Calculated properties

1. CoHf2Ge2 (space group C2/m): r2SCAN electrons per atom (filled shells, Hf 5d) 3.1, band centre from the Fermi level (filled shells, Hf 5d) -2.51 eV, electrons per atom (filled shells, Co 3d) 8.0, band centre from the Fermi level (filled shells, Co 3d) -1.78 eV, electrons per atom (filled shells, Ge 4s) 1.3, band centre from the Fermi level (filled shells, Ge 4s) -9.50 eV
2. CuCrGeS4 (space group Imma), at 600 K: r2SCAN median free path (heat carriers) 64 nm, median speed (heat carriers) 3.2 km/s, median lifetime (heat carriers) 14 ps
3. Ca4Al6WO16 (space group I-4): r2SCAN strongest Raman line 969 cm-1, strongest Raman line percent of area 22, strongest Raman line efficiency 25 ×10⁻⁹ per cm per sr, total Raman efficiency 110 ×10⁻⁹ per cm per sr, mean electronic permittivity 2.63
4. GaNi2Ti2 (space group P4/mbm): LDA density of states within about 0.2 eV of the Fermi level 0.636 states/eV per atom